[r²SCAN+rVV10] trigonal La3SbSe2 in P-3m1, trigonal: calculated energy gap = 0.00 eV
[HSE06] rhombohedral PtBi2CaO6 in R3, rhombohedral: calculated energy gap = 2.72 eV
[LDA] monoclinic SnGe5 in Cm, monoclinic, pressurized to 1 GPa: calculated energy gap = 0.00 eV
[HSE06] rhombohedral Sn3MgC4N8 in R-3m, rhombohedral: calculated energy gap = 1.37 eV
[HSE06] triclinic V2MgO2F6 in P1, triclinic: calculated energy gap = 2.74 eV
[evGW0@r²SCAN] monoclinic Pb2CaSrTeSe3 in Pm, monoclinic: calculated energy gap = 2.23 eV
[HSEsol] NiAu in P4/nmm (remark: doubtful: the cell isn't fully relaxed): calculated energy gap = 0.00 eV
[r²SCAN+U] CrPaZrO6 in P-31c: calculated energy gap = 2.23 eV